[r2SCAN meta-GGA] Cu2Ba3O5 [Immm], (112) surface plane, outermost layer half a layer of BaO, subsurface Cu: outer atoms move out from slab middle (O) = -0.18 Å, outer atoms move out from slab middle (Ba) = -0.10 Å
[r2SCAN meta-GGA] MgCN2 [P63/mmc], (10-12) surface plane, outermost layer N, subsurface C: outer atoms move out from slab middle (N) = -0.30 Å
[r2SCAN meta-GGA] CsTh2P3O12 [C2/c], (20-1) surface plane, outermost layer O, subsurface O and O: outer atoms move out from slab middle (O) = -0.08 Å
[r2SCAN meta-GGA] ordered Ta0.5Nb0.5O2 [C2/m], (100) surface plane, outermost layer O, subsurface Nb: outer atoms move out from slab middle (O) = -0.19 Å
[r2SCAN meta-GGA] BaSO4 [Pnma], (210) surface plane, outermost layer O, subsurface O and BaSO2: outer atoms move out from slab middle (O) = 0.08 Å
[r2SCAN meta-GGA] AlTi2N [P63/mmc], (10-10) surface plane, outermost layer half a layer of N, subsurface Ti2Al: outer atoms move out from slab middle (N) = -0.13 Å
[r2SCAN meta-GGA] Cu2Ba4O7 [P21/c], (100) surface plane, outermost layer Ba2O2, subsurface Cu2O3: outer atoms move out from slab middle (Ba) = 0.00 Å, outer atoms move out from slab middle (O) = -0.01 Å